Computed values

## Na2Li7As3 [I4/mmm]
GGA-PBEsol results
electronic permittivity: 8.15
lowest optical vibration at Γ: 56 cm⁻¹
highest vibration at Γ, with the longitudinal shift: 427 cm⁻¹
mean frequency of the polar vibrations: 74 cm⁻¹

## sulvanite-type Cu3TaSe4 [P-43m]
r²SCAN results
electronic permittivity: 6.58
lowest optical vibration at Γ: 75 cm⁻¹
highest vibration at Γ, with the longitudinal shift: 284 cm⁻¹
polar coupling factor 1/ε∞ − 1/ε0: 0.0057

## VO2(ClO2) [No. 36]
r²SCAN results
electronic permittivity: 5.04

## Sm3AgSnS7 [No. 173]
r²SCAN results
electronic permittivity: 7.13
lowest optical vibration at Γ: 33 cm⁻¹
highest vibration at Γ, with the longitudinal shift: 399 cm⁻¹
mean frequency of the polar vibrations: 160 cm⁻¹